Simulation summary

C [Fd-3m], Br on C's site | r²SCAN with HSE06 band edges | (0/-) thermodynamic transition level above the valence band edge 4.12 eV | (0/-) thermodynamic transition level below the conduction band edge 1.19 eV
NaClO4·2H2O [P-1] | r²SCAN+rVV10 | electron affinity of the monolayer 1.67 eV | single-layer thickness (outermost atoms, center to center) 5.55 Å | interlayer spacing in the crystal 6.63 Å | shortest interlayer contact 1.87 Å
I4/mmm MoSi2(110) on I41/a SrZnF4(112), fit 3 | r²SCAN+rVV10 | shortest interfacial contact distance 1.81 Å | dipole potential step across the interface -0.239 eV
Bi1 O1 S2 Y1 [P4/nmm] | r²SCAN shifted to the HSE06 gap with spin–orbit coupling | n_⊥c (λ = 589 nm) 4.72 | real part of the refractive index for E ∥ c at 589 nm 3.14
CsLa(SO4)2 [P-3] | DFT-r2SCAN | formation energy relative to the convex hull 55 meV atom⁻¹ | atomization energy per atom 5.01 eV atom⁻¹ | crystallographic density D_x 3.40 g cm⁻³; vs measured: CsLa(SO4)2 (monoclinic, P21/c): density = 4.13 g/cm³ (calculated from X-ray cell)
Cu2 La1 Y1 [Amm2] | DFT-r2SCAN | ρ × λ (worst axis) 21.7 ×10⁻¹⁶ Ω m²
WNiP2 [P63/mmc] | r²SCAN with spin–orbit coupling (remark: The undoped crystal's own electrons and holes change the coefficient by 10 μV/K or more up to 10²¹ per cm³ at 300 K, up to 10²¹ at 600 K and up to 10²¹ at 900 K, and the second set's often at heavier doping and lower temperature too. Those values, of which some even have their sign reversed, hang on the overlap, and on giving electrons and holes the same relaxation time. r2SCAN can close a real gap. HSE06 gives these bands no gap) | S_a (undoped, 600 K) -16 uV/K | S_a (undoped, 900 K) -23 uV/K | Seebeck tensor component S_cc at 600 K without doping 13 uV/K | Seebeck tensor component S_cc at 900 K without doping 18 uV/K
Ce1 Rb3 Sc2 Te6 [C2/m] | r²SCAN+rVV10 | on-site magnetic moment m_Ce 1.04 Bohr magnetons